[r2SCAN meta-GGA] W2O3(PO4)2 (P21/m): cohesive energy with spin-orbit coupling = 5.85 eV/atom
[r2SCAN meta-GGA] Na3Li2IrO6 (C2/m): cohesive energy with spin-orbit coupling = 4.01 eV/atom
[r2SCAN meta-GGA] KOsOF4 (C2/m): cohesive energy with spin-orbit coupling = 4.38 eV/atom
[r2SCAN meta-GGA] LiMgIrH6 (P-43m): cohesive energy with spin-orbit coupling = 3.11 eV/atom
[r2SCAN meta-GGA] YCuW2O8 (P-1): cohesive energy with spin-orbit coupling = 6.27 eV/atom
[r2SCAN meta-GGA] Na7Ta(SO4)6 (R-3): cohesive energy with spin-orbit coupling = 4.59 eV/atom
[r2SCAN meta-GGA] Na5CaTaP4 (Cc): cohesive energy with spin-orbit coupling = 3.38 eV/atom